Simulation summary

Task: estimate the r2SCAN result for VCl (space group Fm-3m, no. 225) (remark: not the ground state).
Answer: net magnetic moment 3.88 μB per formula unit

Q: What does r2SCAN give for Cu2SmBaO5 (space group P4/mmm, no. 123) (remark: 4f moments left out)?
A: The net magnetic moment is 0.00 μB per formula unit.

Q: What does PBEsol give for SnCo2Hf (space group P4/mmm, no. 123) (remark: another spin order may be lower)?
A: The net moment per formula unit is 1.00 μB.

Task: estimate the HISS result for OsRuPu2B8 (space group Amm2, no. 38) (remark: not the ground state).
Answer: net magnetic moment per f.u. 10.01 μB

Q: What does r2SCAN give for PdRb2P2 (space group Cmcm, no. 63)?
A: The total magnetic moment is 0.00 μB per formula unit.

Task: estimate the r2SCAN result for potassium molybdate (space group Fd-3m, no. 227).
Answer: total spin moment 0.00 μB per formula unit

Q: What does r2SCAN+SOC give for Ca2HfVSb4 (space group P2/m) (remark: another spin order may be lower)?
A: The total spin moment is 1.81 μB per formula unit.

Task: estimate the r2SCAN result for InAl3Se6 (space group Pc).
Answer: magnetic moment per formula unit 0.00 μB

Q: What does r2SCAN+rVV10 give for USe2Br (space group Cmcm, no. 63)?
A: The net moment per formula unit is 0.00 μB.

Q: What does r2SCAN give for MoTaC (space group P21212, no. 18)?
A: The total magnetic moment is 0.00 μB per formula unit.

Task: estimate the LAK result for CoNi3Cu2 (space group P3m1) (remark: another spin order may be lower).
Answer: total magnetic moment per formula unit 3.91 μB

Task: estimate the r2SCAN result for PdRh2H5 (space group P3m1, no. 156).
Answer: total magnetic moment 0.00 μB per formula unit

Task: estimate the WC result for VCrBa2S6 (space group P-3m1, no. 164) (remark: another spin order may be lower).
Answer: magnetic moment per formula unit 2.56 μB

Task: estimate the r2SCAN+rVV10 result for Y(OH)F2·H2O (space group Pbcm, no. 57).
Answer: magnetic moment per formula unit 0.00 μB

Q: What does PBEsol give for Mn2VGe (space group P4/mmm, no. 123)?
A: The total spin moment is 0.96 μB/formula unit.

Q: What does r2SCAN give for Zn5OS4 (space group I-4m2, no. 119)?
A: The magnetic moment per formula unit is 0.00 μB.

Task: estimate the r2SCAN result for Ca3Fe2CuO8 (space group Pmmm) (remark: another spin order may be lower).
Answer: magnetic moment 7.77 μB/formula unit

Task: estimate the r2SCAN result for Nb2CaS6 (space group P1, no. 1).
Answer: net magnetic moment per f.u. 0.00 μB

Q: What does r2SCANh give for AgSbTe (space group Pnma, no. 62)?
A: The net magnetic moment per f.u. is 0.00 μB.

Q: What does r2SCAN give for Na2TaNbO6 (space group R3)?
A: The magnetic moment is 0.00 μB/formula unit.

Task: estimate the r2SCAN result for Co4MnMg (space group F-43m, no. 216).
Answer: net magnetic moment 10.73 μB per formula unit

Q: What does r2SCAN give for Nb24ErLa7O72 (space group P1, no. 1) (remark: 4f moments left out)?
A: The magnetic moment is 0.00 μB/formula unit.

Task: estimate the PBEsol result for Mn2YbSb2 (space group P-3m1, no. 164) (remark: 4f moments left out).
Answer: magnetic moment 0.00 μB per formula unit

Task: estimate the r2SCAN result for Mn7CaO12 (space group Im-3, no. 204).
Answer: net moment 27.0 μB/formula unit